Computed values

r2SCAN meta-GGA run on IrSiTa (Pnma, No. 62) finished: bulk modulus = 279 GPa
r2SCAN+rVV10 run on Br2Cu2IRb (P2_1/m, No. 11) finished: electric field gradient Vzz at Rb = 1.84 ×10²¹ V/m², asymmetry parameter of the electric field gradient at Rb = 0.00, unsigned quadrupole coupling constant (QCC) of Rb = 5.94 MHz, Rb NQR frequency ν_NQR (highest line) = 2.97 MHz, electric field gradient Vzz at Cu = 2.11 ×10²¹ V/m², asymmetry parameter of the electric field gradient at Cu = 0.70